Calculated properties

InGeBiS (space group P3m1, #156) by LDA => calculated Eg^dir 0.299 eV
interstitial O at the C54-TiSi2(010)/Si(001) interface, 0.67×10¹⁴ atoms/cm² by r2SCAN (remark: the contact is strongly strained; an idealized interface; this method failed its lab check) => segregation energy from bulk Si -0.73 eV, energy change on moving the dopant from bulk C54-phase TiSi2 to the interface -1.92 eV
AlSiS3 (space group Cmc21, #36) by HSE06+D3 => calculated lowest direct bandgap 3.50 eV, ρ 2.75 g/cm³, decomposition energy ΔEd (compound minus competing phases) 28 meV/atom
α-neodymium metaborate, conduction-band electrons by r2SCAN+SOC => Seebeck coefficient α for a doping density of 1e+18/cm³ at 900 K -798 μV K⁻¹, Seebeck coefficient α for a doping density of 1e+19/cm³ at 900 K -600 μV K⁻¹, Seebeck coefficient α for a doping density of 1e+20/cm³ at 900 K -401 μV K⁻¹, Seebeck coefficient α for a doping density of 1e+21/cm³ at 900 K -202 μV K⁻¹
IrPTe (space group Pbca) by r2SCAN => heat of formation -0.55 eV per atom
melt-quenched amorphous Si0.56B0.44O1.78 by r2SCAN+rVV10 (remark: a learned potential made the glass; the cells have voids) => cv (harmonic, 500 K) 1.06 J/(g K), cv (harmonic, 600 K) 1.14 J/(g K)
B2 NiMn (space group Pm-3m, #221) by HSEsol => calculated energy gap 0.00 eV [experiment: NiMn (L1_0, P4/mmm): band gap 0 eV (a metal, no gap)]
Sr2Rh3Sn5 (space group Ibam, #72) by r2SCAN => heat of formation -0.64 eV per atom
LiMnInCl6 (space group P42nm, #102) by HSE06 => maximum absolute local magnetic moment on Mn (atomic-sphere integration) 4.50 Bohr magnetons
lanthanum lutetium oxide (LaLuO3) (space group Pnma, #62) by r2SCAN => effective mass of holes in the a direction 1.4 m0, hole effective mass along the b axis 2.3 m0, hole effective mass along the c axis 2.7 m0
IrPd3 (space group Pm-3m, #221) by MS2 => heat of formation 0.14 eV per atom
HfTi2Ni2Pd2As4 (space group Pm, #6) by r2SCAN => hafnium electric field gradient (Vzz) -8.60 ×10²¹ V/m², EFG asymmetry parameter η at the Hf site 0.18, Hf NQCC (absolute value) 700 MHz, maximum hafnium nuclear quadrupole resonance (NQR) frequency 150 MHz